Task: estimate the DFT (r2SCAN) result for Ca3SnTe4 (space group Pm-3m).
Answer: net moment 0.00 μB/formula unit

Q: What does r2SCAN+rVV10 give for CoSiTe (space group P21/c)?
A: The total magnetic moment is 0.00 μB/formula unit.

Q: What does hybrid DFT (HSE06) give for InCoGaF6 (space group C2) (remark: another spin order may be lower)?
A: The magnetic moment is 3.00 μB per formula unit.

Q: What does DFT-PBEsol give for Hf3Ti2Ga3 (space group P63/mcm)?
A: The magnetic moment per formula unit is 0.65 μB.